First-principles data

Compound  Symmetry  Case  Theory  Remark  Thermopower at 300 K for a doping level of 1e+18 cm⁻³ [uV/K]  Thermopower at 300 K for a doping level of 1e+19 cm⁻³ [uV/K]  Thermopower at 300 K for a doping level of 1e+20 cm⁻³ [uV/K]  Thermopower at 300 K for a doping level of 1e+21 cm⁻³ [uV/K]
SrLaAlS4  P21/m  holes  r²SCAN + spin-orbit coupling  -  558  361  176  33
huntite-type YGa$_3$B$_4$O$_{12}$  -  holes  r²SCAN + spin-orbit coupling  The holes are so heavy that they may hop rather than move in bands, which the calculation assumes  756  557  359  159